Compound	Space group	Case	Method	Result
monoclinic ZnNiGaO$_{4}$	C2/c	absolute temperature 300 K	r2SCAN+U	κ$_{L}$,a 25 W m-1 K-1; b-axis lattice thermal conductivity 24 W m-1 K-1; κ$_{ph}$ ∥ c 24 W m-1 K-1
tetragonal Cu$_{2}$HgO	I4$_{1}$/amd	-	r²SCAN	magnitude of the O quadrupole coupling constant 2.69 MHz; highest ν$_{NQR}$(O) 0.808 MHz